monoclinic V3O4F2 (C2/m, #12)
functional: r2SCAN+U
hole mass (along b): 1.0 m_e
hole mass (at 5° from c): 4.7 m_e
hole mass (at 5° from the normal to the bc plane): 17 m_e

ThHfFe2H6 (R-3m)
functional: r2SCAN
hole mass (in the ab plane): 1.3 m_e
hole mass (along c): 3.1 m_e

hexagonal Li10N3Br (P-6m2, #187)
functional: r2SCAN
hole mass (in the ab plane): 2.1 m_e
hole mass (along c): 3.0 m_e

monoclinic C10H18CaCl2N2O4 (P21/c, #14)
functional: r2SCAN+rVV10
hole mass (along b): 11 m_e
hole mass (at 13° from c): 11 m_e

tetragonal Sm2O2Te (I4/mmm, #139)
functional: r2SCAN
hole mass (in the ab plane): 0.35 m_e
hole mass (along c): 3.4 m_e

monoclinic MnAlCl5 (C2/c, #15)
functional: r2SCAN+U+rVV10
hole mass (at 3° from c): 1.9 m_e
hole mass (at 3° from the normal to the bc plane): 16 m_e
hole mass (along b): 19 m_e

orthorhombic Cs2RbCdF5 (Immm, #71)
functional: r2SCAN
hole mass (along a): 0.68 m_e

La7OsBr12 (R-3)
functional: r2SCAN+rVV10
hole mass (in the ab plane): 5.4 m_e
hole mass (along c): 0.67 m_e

hexagonal Pt3IrO8 (P63mc, #186)
functional: r2SCAN
hole mass (in the ab plane): 2.4 m_e

rhombohedral AcAlH6 (R-3m, #166)
functional: r2SCAN
hole mass (in the ab plane): 0.78 m_e
hole mass (along c): 0.99 m_e

Sr2GaAsSe5 (Cmc21)
functional: r2SCAN+rVV10
hole mass (along a): 0.31 m_e
hole mass (along c): 0.42 m_e
hole mass (along b): 14 m_e

CuCdCl4·4H2O (P-1)
functional: r2SCAN+rVV10
hole mass (along a): 1.3 m_e

rhombohedral Rb2KEuCl6 (R-3m, #166)
functional: r2SCAN+rVV10
hole mass (in the ab plane): 2.9 m_e
hole mass (along c): 17 m_e

rhombohedral Li7NpSe6 (R3, #146)
functional: r2SCAN
hole mass (in the ab plane): 6.2 m_e
hole mass (along c): 1.3 m_e